According to r2SCAN+rVV10, Mn₄SnTe₂ (space group P4/nmm) has a net magnetic moment per formula unit of 0.00 μB. According to GGA-PBEsol, Cs₃SrCl₅ (space group Cm) has a net magnetic moment per formula unit of 0.00 μB.